* Nd3Bi2Se (P-3m1): r2SCAN+rVV10 (remark: 4f moments left out) magnetic moment per formula unit 0.00 μB
* tetragonal Sc₈GeAs₅ (I4̄): r2SCAN magnetic moment per formula unit 4.74 μB
* Mn5Co8Ir2Si5 (I4/m): r2SCAN magnetic moment per formula unit 25.0 μB
* orthorhombic CoNiFe₆ (Cmmm): PBEsol (remark: another spin order may be lower) magnetic moment per formula unit 16.46 μB
* orthorhombic BaAlBS₄ (I222): r2SCAN magnetic moment per formula unit 0.00 μB
* orthorhombic AcPt₂Ge (Cmcm): r2SCAN magnetic moment per formula unit 0.00 μB
* orthorhombic Sc₅Te₃ (Pnma): r2SCAN magnetic moment per formula unit 0.00 μB
* wurtz-stannite AgCd₂GaS₄: r2SCAN+rVV10 magnetic moment per formula unit 0.00 μB
* orthorhombic LiCoBr₂F (Amm2): r2SCAN+U magnetic moment per formula unit 0.00 μB
* orthorhombic Ru₂Rh (Cmcm): PBE magnetic moment per formula unit 0.00 μB
* orthorhombic K₂ThCl₆ (Pbcn): r2SCAN+rVV10 magnetic moment per formula unit 0.00 μB
* GaMoO3 (C2/m): r2SCAN+U+rVV10 magnetic moment per formula unit 0.00 μB